spinel Cr2CuTe4(111)
functional: r2SCAN
specific surface energy: 0.6 J/m^2

Ba3O8Ti2V [P-3m1, #164]
functional: HSE06
ion-clamped dielectric constant: 4.04
real part of the refractive index: 2.01
birefringence Δn: 0.066
below-bandgap Fresnel reflectance: 0.113
α_el: 26.2 Å³ per formula unit

Au2GaSn2 [Cmc21, #36]
functional: HSEsol
near-Fermi-level density of states (DOS, window half-width ≈ 0.4 eV): 0.225 states/eV per atom

Al6Au3Sr2 [P-62m, #189]
functional: r2SCAN
Au 5d electron count per atom (filled states): 9.6
occupied Au 5d band center relative to the Fermi level: -5.38 eV
Al 3p electron count per atom (filled states): 2.4
occupied Al 3p band center relative to the Fermi level: -3.01 eV

Ni9Sc2Sn [P4/mmm, #123]
functional: r2SCAN
remark: metallic, and in good metals electrons carry most of the heat
B/G ratio: 2.10
longitudinal sound velocity v_L: 5.82 km s⁻¹
sound velocity v_T (shear mode): 3.14 km s⁻¹
average sound velocity: 3.51 km s⁻¹
Debye temperature T_D: 450 K
minimal lattice thermal conductivity (k_min): 1.3 W/m·K

C4MoTi3 [I4/mmm, #139]
functional: r2SCAN
cell volume per atom: 10 Å³/atom

FeNi5Pt2 [Pbam, #55]
functional: r2SCAN
cell volume per atom: 12 Å³/atom

MnO4SnZn [Imma, #74]
functional: r²SCAN+U
antiferromagnetic-to-paramagnetic transition temperature: 32 K
mean-field critical temperature: 72 K
paramagnetic Curie temperature θ_p: -92 K
magnon band width: 7.6 meV
speed of the fastest magnons: 3.5 km s⁻¹
minimum spin-wave velocity: 0.84 km s⁻¹

CaGeO3 [P-1], Al on Ge's site, site 2i at 0.48 0.44 0.81
functional: r²SCAN with HSE06 band edges
remark: further charges may be stable
transition level (0/2+) above E_v: 1.00 eV
transition level (0/2+) below E_c: 4.22 eV
acceptor level (-/0) above E_v: 1.32 eV
acceptor level (-/0) below E_c: 3.90 eV

Sc2C [P-3m1], B substituting for C, 1 in 9
functional: HSE06
substitution energy: 1.4 eV

Ca2IrSn8 [P4/mmm, #123]
functional: r2SCAN
width of the hyperbolic frequency range: 0.00 eV
avg. Im ε_inter for λ from 800 to 2500 nm: 75

BiScNbO6 [P42nm]
functional: r2SCAN
volume-normalised absorption cross-section of a small spherical particle in water over 400–700 nm: 8.4 μm²/μm³
volume-normalised absorption cross-section of a small spherical particle in water over 700–1350 nm: 5.0 μm²/μm³

Co2IrSc3Sn3 [P-62m, #189]
functional: r2SCAN
magnetic moment: 0.0 μB/atom

MgMoO4 [C2/m, #12]
functional: r2SCAN
static relative permittivity: 4

ScCu2GaO4 [P-3m1]
functional: RS-DDH
theoretical minimum direct band gap: 3.593 eV

Cl6ErKMg [P-31c, #163]
functional: r²SCAN+rVV10 shifted to the HSE06 gap
static refractive index n(0): 1.65
ion-clamped dielectric constant: 2.73
real part of the complex refractive index at 589 nm: 1.67
long-wavelength Δn: 0.015
birefringence at 589 nm: 0.017
Abbe number V_d: 47

NaSe2Tb [R-3m, #166], ε_biax = +1.5% in the (11-20) plane
functional: EV93
magnetic moment: 1.5 μB/atom

CuNb3Se6 [P63/mcm]
functional: r2SCAN
Cu–Se nearest-neighbor distance: 2.57 angstrom
Nb–Se nearest-neighbor distance: 2.60 angstrom

Ba2OS [R-3m, #166]
functional: r²SCAN + spin-orbit coupling
energy separation of the spin-split valence bands: 0.00 meV
spin-splitting parameter α of the valence band: 0.00 eV Å
conduction-band spin splitting: 0.00 meV
conduction-band spin-splitting coefficient α: 0.00 eV Å

Mg3Cd3Se2Te4 [P3m1], Zn substituting for Mg (site 2 of 3), 1 in 9
functional: PET-MAD-S 1.6 (machine-learned potential)
substitution energy: 1.1 eV

wurtzite GaN [P63mc, #186], substitutional B on the Ga site neighboring substitutional Al on the Ga site
functional: r2SCAN
pairing energy ((Al_Ga-B_Ga) (q = +1) formed from Al_Ga (q = 0) + B_Ga (q = +1), positive if bound): 0.01 eV
pairing energy ((Al_Ga-B_Ga) (q = 0) formed from Al_Ga (q = 0) + B_Ga (q = 0), positive if bound): -0.06 eV

hexagonal terbium(10-10)/cubic titanium nickel tin (100) interface
functional: r²SCAN+rVV10 with HSE06 band edges
remark: this method failed a lab check: a barrier's change between two metals on one substrate; 4f levels left out
Schottky barrier Φ_n: -0.01 eV
Schottky barrier Φ_p: 0.61 eV

Ca2BiRhO6 [P21/c]
functional: HSE06
theoretical E_g (direct): 1.47 eV
theoretical band gap with SOC: 1.46 eV
theoretical min. direct gap (incl. SOC): 1.46 eV

I2Se2Ti [P-1, #2]
functional: r²SCAN+rVV10
Ti 3d electron count per atom (filled states): 2.8
centroid of the occupied Ti 3d PDOS (E_VBM = 0): -2.06 eV
Se 4p electron count per atom (filled states): 4.2
centroid of the occupied Se 4p PDOS (E_VBM = 0): -3.25 eV
I 5p electron count per atom (filled states): 5.3
centroid of the occupied I 5p PDOS (E_VBM = 0): -2.16 eV